Calculated properties

MnIrSi$_2$ (space group Fm$\bar{3}$m) was studied in r²SCAN, where its magnetic moment equals 0.00 μB per formula unit.
Within r²SCAN, BaHf(BO$_3$)$_2$ (space group R$\bar{3}$c) is found to have a magnetic moment of 0.00 μB per formula unit.